{"compound": "perovskite NaSbO3", "method": "r²SCAN", "modulus of rigidity (G) [GPa]": 107, "modulus of elasticity in tension [GPa]": 259}
{"compound": "CaMnF4", "space_group": "C2/c", "method": "r2SCAN+U", "modulus of rigidity (G) [GPa]": 33.6, "modulus of elasticity in tension [GPa]": 87.2, "Poisson ratio": 0.30, "ρ [g/cc]": 3.62, "bulk modulus (K) [GPa]": 70.1, "AU": 0.42}